Calculated properties

Ba2 Pt1 S6 U1 (space group I4/m) by r2SCAN+rVV10 -> mean Bader charge (Ba) 1.53 e, mean Bader charge (Pt) 0.36 e, mean Bader charge (U) 2.09 e, mean Bader charge (S) -0.92 e
Cr2 Cu1 H1 O4 (space group P6̄m2) by r2SCAN+U -> mean Bader charge (Cu) 0.60 e, mean Bader charge (Cr) 1.86 e, mean Bader charge (O) -1.24 e, mean Bader charge (H) 0.65 e
IrO2 (space group Pa-3) by r2SCAN -> mean Bader charge (Ir) 1.82 e, mean Bader charge (O) -0.91 e
Al1 Ga1 P2 S8 (space group P222) by r2SCAN+rVV10 -> mean Bader charge (Ga) 1.35 e, mean Bader charge (Al) 2.36 e, mean Bader charge (P) 1.47 e, mean Bader charge (S) -0.83 e
AuGaS2 (space group R-3m) by r2SCAN -> mean Bader charge (Au) 0.18 e, mean Bader charge (Ga) 1.39 e, mean Bader charge (S) -0.78 e
Ba4Au3Si20 (space group Pm-3n) by r2SCAN -> mean Bader charge (Ba) 1.36 e, mean Bader charge (Au) -1.17 e, mean Bader charge (Si) -0.10 e
Cs2 I6 Li1 Ni1 (space group P3̄m1) by r2SCAN+U+rVV10 -> mean Bader charge (Cs) 0.83 e, mean Bader charge (Li) 0.90 e, mean Bader charge (Ni) 0.76 e, mean Bader charge (I) -0.55 e
Ag2 Ge1 S4 Sn1 (space group Pmn2₁) by r2SCAN -> mean Bader charge (Ag) 0.45 e, mean Bader charge (Sn) 1.11 e, mean Bader charge (Ge) 1.40 e, mean Bader charge (S) -0.85 e
Ti6Ni5Rh (space group C2/m) by r2SCAN -> mean Bader charge (Ti) 1.31 e, mean Bader charge (Ni) -1.24 e, mean Bader charge (Rh) -1.63 e
C₁₇H₁₆F₂O₂ (space group P1̄) by r2SCAN+rVV10 -> mean Bader charge (C) 0.15 e, mean Bader charge (H) 0.08 e, mean Bader charge (O) -1.25 e, mean Bader charge (F) -0.69 e
Bi2 Ca2 O2 Se3 (space group C2/m) by r2SCAN -> mean Bader charge (Ca) 1.58 e, mean Bader charge (Bi) 1.33 e, mean Bader charge (O) -1.35 e, mean Bader charge (Se) -1.05 e
CaMg5Au2 (space group Immm) by r2SCAN -> mean Bader charge (Ca) 1.42 e, mean Bader charge (Mg) 1.15 e, mean Bader charge (Au) -3.58 e
Mg1 Ni4 Sn6 (space group I4̄2m) by r2SCAN -> mean Bader charge (Mg) 1.57 e, mean Bader charge (Ni) -0.51 e, mean Bader charge (Sn) 0.08 e
Ir5 Ru1 (space group P4/mmm) by r2SCAN -> mean Bader charge (Ru) 0.29 e, mean Bader charge (Ir) -0.06 e
T-yttrium niobate by r2SCAN -> mean Bader charge (Y) 2.31 e, mean Bader charge (Nb) 2.79 e, mean Bader charge (O) -1.28 e
orthorhombic zirconium molybdate by r2SCAN -> mean Bader charge (Zr) 2.78 e, mean Bader charge (Mo) 2.78 e, mean Bader charge (O) -1.04 e
La3 Rh3 Zn1 (space group Cmcm) by r2SCAN -> mean Bader charge (La) 1.29 e, mean Bader charge (Rh) -1.28 e, mean Bader charge (Zn) -0.04 e
Ba1 Cu1 La1 O6 Ti1 (space group Pmma) by r2SCAN -> mean Bader charge (Ba) 1.57 e, mean Bader charge (La) 2.19 e, mean Bader charge (Cu) 1.42 e, mean Bader charge (Ti) 2.32 e, mean Bader charge (O) -1.25 e
Al1 Au3 Ti2 (space group P2/m) by r2SCAN -> mean Bader charge (Ti) 1.42 e, mean Bader charge (Au) -1.54 e, mean Bader charge (Al) 1.76 e
Ba1 Ca1 Ir2 N2 (space group P4̄m2) by r2SCAN -> mean Bader charge (Ba) 1.36 e, mean Bader charge (Ca) 1.48 e, mean Bader charge (Ir) -0.12 e, mean Bader charge (N) -1.30 e
YMg2Si2 (space group I4/mmm) by r2SCAN -> mean Bader charge (Y) 1.60 e, mean Bader charge (Mg) 1.52 e, mean Bader charge (Si) -2.31 e
Bi17 O43 P5 Pb5 (space group Cm) by r2SCAN -> mean Bader charge (Pb) 1.43 e, mean Bader charge (Bi) 1.93 e, mean Bader charge (P) 3.85 e, mean Bader charge (O) -1.38 e
TlMo3Te3 (space group P63/m) by r2SCAN+rVV10 -> mean Bader charge (Tl) 0.52 e, mean Bader charge (Mo) 0.47 e, mean Bader charge (Te) -0.64 e
Co2 H1 O6 Te1 (space group P1) by r2SCAN+U -> mean Bader charge (Co) 1.49 e, mean Bader charge (H) 0.63 e, mean Bader charge (Te) 3.38 e, mean Bader charge (O) -1.16 e